Computed values

Task: estimate the r2SCAN+rVV10 with HSE06 band edges result for Fm-3m PbSe(110) on P2/c InNbO4(110).
Answer: valence offset (film less substrate) 3.29 eV and conduction offset (film less substrate) -1.27 eV

Q: What does r2SCAN with spin–orbit coupling give for p-type transport in AlAsCdSe (space group R3m, no. 160)?
A: The highest power factor over relaxation time (300 K) is 7.2 ×10¹⁰ W/(m K² s), the highest power factor over relaxation time (600 K) is 24 ×10¹⁰ W/(m K² s) and the highest power factor over relaxation time (900 K) is 49 ×10¹⁰ W/(m K² s).

Task: estimate the r²SCAN result for EuAl12O19 (space group P63mc).
Answer: bulk modulus 207 GPa

Task: estimate the r2SCAN+rVV10 with HSE06 band edges result for I4/mmm Ba2ZrO4(110) on P-3m1 CaCd2Sb2(10-11).
Answer: valence offset (film less substrate) -3.60 eV and conduction offset (film less substrate) 0.433 eV